r2SCAN+U gives CoZnF6 in No. 148 a highest mode slope of 4.7 cm-1/GPa, a highest mode Gruneisen parameter of 0.30, a least Gruneisen parameter of modes from 50 cm-1 of -0.09 and a bulk modulus of 40 GPa.